DFT results

optB86b-vdW run on La2IrAs [Fm-3m] finished: volume of the unit cell = 386.7 Å³, number of formula units Z = 4
DFT (r2SCAN) run on tetragonal intermetallic Sc3AuIn2 [P4/mmm] finished: volume of the unit cell = 128.5 Å³, number of atoms in the cell = 6
DFT-PBEsol run on monoclinic barium lanthanum gold fluoride (Ba3La8AuF32) [Cm] finished: volume of the unit cell (88 atoms) = 1363 Å³
DFT-PBE run on tetragonal yttrium iron silicide (YFeSi) [P4/nmm] finished: volume of the unit cell (6 atoms) = 106.2 Å³, volume per atom = 17.70 Å³
DFT-PBEsol run on Zr2C [P-3m1] finished: volume of the unit cell = 50.70 Å³, number of atoms in the cell = 3
DFT (r2SCAN) run on hexagonal erbium copper silicide (ErCuSi) [P6_3/mmc] finished: volume of the unit cell (Z = 2) = 107.6 Å³
EAM (force field) run on FePd2 [Pnma] finished: volume of the unit cell (12 atoms) = 165.3 Å³, volume per atom = 13.77 Å³
PET-MAD-S 1.6 (machine-learned potential) run on tetragonal Cu2MgGeSe4 [I-42m] finished: volume of the unit cell = 363.1 Å³, number of formula units Z = 2
SevenNet-l3i5 (machine-learned potential) run on GaAl3P3As [P3m1] finished: volume of the unit cell (8 atoms) = 171.4 Å³, volume per atom = 21.42 Å³
r2SCAN+rVV10 run on monoclinic V4CTe5 [C2/m] finished: volume of the unit cell (20 atoms) = 423.8 Å³, volume per atom = 21.19 Å³
DFT (r2SCAN) run on MnCu5 [C2/m] finished: volume of the unit cell = 143.8 Å³, number of atoms in the cell = 12
DFT (r2SCAN) run on Ta2MoN5 [Pnma] finished: volume of the unit cell = 310.7 Å³, number of formula units Z = 4, volume per atom = 9.710 Å³
optPBE-vdW run on monoclinic tin selenide (Sn2Se3) [C2/m] finished: volume of the unit cell (Z = 2) = 274.8 Å³
DFT (r2SCAN) run on WMo4Te4Se6 [Cm] finished: volume of the unit cell = 720.9 Å³, number of formula units Z = 2, volume per atom = 24.03 Å³
DFT (r2SCAN) run on rhombohedral intermetallic Li2Rh4Sn3 [R-3m] finished: volume of the unit cell (hexagonal axes, Z = 3) = 441.5 Å³
DFT (r2SCAN) run on monoclinic sodium scandium rhodium oxide (Na2Sc2RhO6) [C2/m] finished: volume of the unit cell = 272.1 Å³, number of atoms in the cell = 22, volume per atom = 12.37 Å³
DFT (r2SCAN) run on orthorhombic titanium ruthenium oxide (TiRuO4) [Cmmm] finished: volume of the unit cell = 126.6 Å³, number of atoms in the cell = 12, volume per atom = 10.55 Å³
DFT-PBEsol run on rhombohedral AlInNAs [R3m] finished: volume of the unit cell (hexagonal axes) = 441.8 Å³, number of atoms in the cell = 24
HISS run on Hf3Nb4N7 [C2/m] finished: volume of the unit cell (28 atoms) = 309.6 Å³
DFT (r2SCAN) run on orthorhombic barium nickel phosphide (BaNi2P4) [Immm] finished: volume of the unit cell (14 atoms) = 245.7 Å³
DFT (LDA) run on Ca5OS4 [I4/mmm] finished: volume of the unit cell = 407.1 Å³, number of formula units Z = 2
hybrid DFT (HSE06) run on hexagonal MgB2 finished: volume of the unit cell = 28.56 Å³, number of atoms in the cell = 3
rev-vdW-DF2 run on triclinic lead mercury bromide (Pb2HgBr6) [P-1] finished: volume of the unit cell (9 atoms) = 305.8 Å³
DFT-PBEsol run on V6WFe [Amm2] finished: volume of the unit cell (Z = 2) = 205.1 Å³